DFT results

DFT (r2SCAN) run on rhombohedral Ti3InMg2S8 (R-3m, No. 166) finished: largest local spin moment inside an integration sphere = 0.77 Bohr magnetons
PBEsol+D3 run on LiAuH2 (R-3m), -1% uniaxial strain along [11-20] finished: lowest ω_opt(Γ) (< 0 if imaginary) = 268.3 1/cm
r2SCAN+rVV10 run on orthorhombic SrKP (Pnma, No. 62) finished: hole effective mass along the b axis = 1.4 mₑ, c-axis hole effective mass = 3.3 mₑ, hole effective mass along the a axis = 7.7 mₑ
DFT (r2SCAN) run on ZrGe (Pnma) finished: 1D u_rms(Zr) at 298 K = 0.065 Å, 1D u_rms(Ge) at 298 K = 0.069 Å
r2SCAN with HSE06 band edges run on rhombohedral TiSc2CaO6 (R3, No. 146), Zr replacing Sc (Zr_Sc), crystallographic site 3a located at 0, 0, 0.22 (remark: further charges may be stable) finished: ZPL for capture of a valence-band hole (initial charge state 0) = 4.13 eV, reorganization energy for hole capture by the q = 0 defect = 0.99 eV, average phonon energy for hole capture in charge state 0 = 71 meV, lower bound on the HR factor for hole capture at charge 0 = 13.9, classical activation energy for non-radiative capture of a hole by the defect with charge 0 = 2.49 eV, emission peak energy for radiative hole capture in charge state 0 = 3.14 eV
DFT (r2SCAN) run on ZrPO4 (Cm) finished: O rms displacement from equilibrium along a, ⟨u_a²⟩^(1/2), at 298 K = 0.091 Å, rms displacement u_rms of O along [010] at T = 298 K = 0.100 Å, rms thermal displacement of O atoms parallel to c at 298 K = 0.105 Å
r2SCAN+rVV10 shifted to the HSE06 gap run on orthorhombic Tl2SeS (Fmmm, No. 69) finished: refractive index n along [100] at λ = 589 nm = 3.93, index of refraction along b at a wavelength of 589 nm = 3.57, refractive index nc at 589 nm = 3.84
DFT (r2SCAN) run on Sb6O13 (Imm2) finished: ⟨V_Bader⟩(Sb) = 12.4 Å³, ⟨V_Bader⟩(O) = 14.6 Å³